AuRh5Zn6 (#71) was studied in DFT-r2SCAN, where its volume equals 14 Å³ per atom.

CsTlMnCl4 (P4/nmm) was studied in r²SCAN+U, where its volume equals 30 Å³ per atom.

Al4La3Pd4 (#71) was studied in DFT-r2SCAN, where its volume equals 21 Å³ per atom.

D022 vanadium trialuminide (#139) was studied in DFT-PBEsol, where its volume equals 14 Å³ per atom.

Within DFT-PBEsol, Ba4In3Sb4Tl (#8) is found to have a volume of 37 Å³ per atom.

AuNiSn4Sr2 (#38) was studied in DFT-r2SCAN, where its volume equals 26 Å³ per atom.

As2CaPd7 (#139) was studied in DFT-r2SCAN, where its volume equals 17 Å³ per atom.

Mg2PbSiAs4 (I-4) was studied in DFT-PBEsol, where its volume equals 26 Å³ per atom.

F4K2Ra (#141) was studied in DFT-r2SCAN, where its volume equals 20 Å³ per atom.

KAl2SbO6 (Pna21) was studied in DFT-r2SCAN, where its volume equals 13 Å³ per atom.

Cs2Rb2AgAuP2 (C2) was studied in DFT-PBEsol, where its volume equals 32 Å³ per atom.

CoGaV2 (#71) was studied in DFT-PBEsol, where its volume equals 12 Å³ per atom.